Calculated properties

r2SCAN+rVV10 gives rubidium indium iodide (RbInI3) (P-1, No. 2) an energy above hull (E_hull) of 0.0 meV/atom, an atomization energy per atom of 2.63 eV atom⁻¹, a crystal density of 4.22 g cm⁻³ and an E_form (SOC) of -1.049 eV atom⁻¹.

r2SCAN+rVV10 predicts that hafnium oxide (010) [Pbca] covered by tetragonal Hf3Ge2(100) (remark: this method failed a lab check: work of separation) has a work of separation W_sep of 2.69 J/m².

r2SCAN predicts that GaB26As27 (C2, No. 5) has a crystal density of 5.22 g cm⁻³ and an atomization energy per atom of 4.56 eV atom⁻¹.

r2SCAN+U gives barium lanthanum nickel oxide (BaLaNiO4) (I4mm, No. 107) a bare Drude plasma energy of 2.09 eV, a smallest eigenvalue of the unscreened plasma frequency tensor of 0.64 eV, a lowest plasmon frequency of 1.37 eV, a transparency window width above the plasmon energy of 0.00 eV, a total solar absorptance of an opaque surface of 77 % and a daylight transmittance of a 10 nm film of 80 %.

r2SCAN predicts that Mn3RhPd12 (P4/mmm) has a magnetisation μ0M of 0.87 T and a spin polarization at EF of -58 %.

HSE06+SOC gives ordered In0.75Ga0.25P (P-43m, No. 215) an intrinsic carrier concentration ni at T = 900 K of 1.5e+15 per cm³.

HSE06 gives rucklidgeite (PbBi2Te4) (R-3m, No. 166) a computed smallest direct band-gap energy Eg,dir of 0.80 eV.

r2SCAN gives the 193Ir Mössbauer parameters of intermetallic La4Ir2Sn (Cmcm, No. 63) an isomer shift at Ir nuclei with respect to a metallic Ir absorber of 3.59 mm/s.

r2SCAN+rVV10 predicts that the (110) face of magnesium palladium oxide (Mg2PdO4) (P4122, No. 91) has a surface energy of 1.55 J/m².

PBEsol+DMFT at 600 K predicts that LiNbO3-type MnTiO3 has a spectral weight on magnetic ions normalised to the total at the poorer edge of the DMFT energy gap, assigned 0 if there is no gap or a broad band sets it of 4 %.

r2SCAN+SOC predicts that n-type conduction in magnesium gold aluminum selenide (Mg2AuAlSe4) (I-42m, No. 121) has a thermopower at 300 K for a doping level of 1e+18 cm⁻³ of -274 μV/K, a thermopower at 300 K for a doping level of 1e+19 cm⁻³ of -107 μV/K and a thermopower at 300 K for a doping level of 1e+20 cm⁻³ of -28 μV/K.

r2SCAN gives CaAg(SeO3)2 (C2/c) an elastic modulus c11 of 87.8 GPa, an elastic modulus c12 of 16.4 GPa, an elastic modulus c13 of 48.0 GPa, an elastic modulus c22 of 51.0 GPa, an elastic modulus c23 of 20.2 GPa and an elastic modulus c33 of 134 GPa.

r2SCAN+rVV10 and r2SCAN gives CdZnSe2 (Pmn21) a conduction-band Fröhlich electron–phonon coupling constant of 0.389, a stabilisation energy of the electron polaron of 11 meV, an electron polaron mass of 0.12 m₀, a hole Fröhlich parameter αh of 0.912, a stabilisation energy of the hole polaron of 25 meV and an average LO phonon energy of 27 meV.

a hydrogen-like model (on r2SCAN+rVV10's band mass) gives Be_i in SrSbSe2F (P4/nmm, No. 129) (remark: a hydrogen-like estimate) a donor CTL below the CB minimum of 0.00 eV and a depth of the defect's deepest level from the nearer band edge of 0.00 eV.

r2SCAN predicts that intermetallic ScNiPtZn (I-4m2, No. 119) has a Vzz at the Sc nucleus of -0.78 ×10²¹ V/m², a Sc quadrupolar asymmetry parameter ηQ of 0.00, a Sc NQCC (absolute value) of 4.15 MHz, a maximum scandium nuclear quadrupole resonance (NQR) frequency of 0.889 MHz and a Vzz at the Zn nucleus of -1.84 ×10²¹ V/m².

r2SCAN+U shifted to the HSE06 gap gives thallium silver nickel fluoride (TlAg2NiF8) (P2/m, No. 10) a computed absorption threshold measured from the band-gap energy of 0.00 eV and a photovoltaic efficiency limit of a 0.5 μm film from direct optical transitions of 14.0 %.